{"compound": "orthorhombic MgNiGa", "space_group": "Imma", "method": "r2SCAN meta-GGA", "cell volume V (Z = 4) [Å³]": 172.8}
{"compound": "monoclinic Hf₃C₂O", "space_group": "C2/m", "method": "r2SCAN meta-GGA", "conventional cell volume (Z = 4) [Å³]": 295.4}
{"compound": "monoclinic Sr₂InAlO₅", "space_group": "P2₁/c", "method": "r2SCAN meta-GGA", "cell volume V [Å³]": 1020, "number of atoms in the cell": 72}
{"compound": "orthorhombic Ag₃Hg(AsO₄)Te", "space_group": "P2₁2₁2₁", "method": "r2SCAN meta-GGA", "unit-cell volume (40 atoms) [Å³]": 704.8, "volume per atom [Å³]": 17.62}